compound, space group, system, theory, H adsorption energy (HSE06) [eV]
orthorhombic zirconium molybdenum nitride (ZrMoN2), Pnma, (101) surface plane, the study of adsorption in HSE06 (starting from r2SCAN's structures), -1.21